According to r²SCAN, the (221) face of Ca3Hg2 in P4/mbm, no. 127 has a surface formation energy of 0.68 J/m2. At the r²SCAN level, Bi2MnGeS6 in R3 shows a shear modulus μ of 16.7 GPa, a Young's modulus of elasticity of 45.3 GPa, a Poisson's ratio σ of 0.36, a mass density of 5.44 g cm⁻³, a bulk modulus −V(∂P/∂V) of 51.9 GPa and an elastic anisotropy index Aᵁ of 1.3. At the PBEsol+DMFT level, NbIrSn in F-43m (-1.6% biaxial strain in the (001) plane) shows a largest long-lived d-shell local moment in the paramagnetic state of 0.044 Bohr magnetons and an instantaneous d-shell moment (maximum over sites) of 1.706 Bohr magnetons. According to HSE06 + SOC, the In0.4375Ga0.5625As0.8125P0.1875–MgSe heterointerface, coherently strained to (110)-oriented InP has a valence band offset E_v(In0.4375Ga0.5625As0.8125P0.1875) − E_v(MgSe) of 1.864 eV, a theoretical energy gap of In0.4375Ga0.5625As0.8125P0.1875 of 0.703 eV and a theoretical energy gap of MgSe of 3.533 eV. At the r²SCAN level, Ni5Ag4 in I4/m, no. 87 shows an E_form of 0.31 eV per atom. According to r²SCAN, Nb2Ru5Si in Pbam, no. 55 has a DOS at E_F of 0.54 per eV per atom. At the r2SCAN+rVV10 level, C12H14IN6O2S in P-1 shows a C 2p orbital occupancy per atom of 2.5, an occupied C 2p band centre relative to the VBM of -5.88 eV, a H 1s orbital occupancy per atom of 0.5, an occupied H 1s band centre relative to the VBM of -7.82 eV, an O 2p orbital occupancy per atom of 4.8 and an occupied O 2p band centre relative to the VBM of -4.83 eV. At the r²SCAN level, LuPtSn in P-62m, no. 189 (remark: metallic, and in good metals electrons carry most of the heat) shows an electronic contribution to the thermal conductivity at 300 K (Wiedemann–Franz law) of 24 W/(m·K), a bulk/shear modulus ratio of 2.05, a longitudinal elastic wave velocity (v_l) of 4.00 km s⁻¹, a v_t of 2.18 km s⁻¹, a mean acoustic wave velocity of 2.43 km s⁻¹, a T_D of 263 K and a κ_min of 0.61 W/(m·K).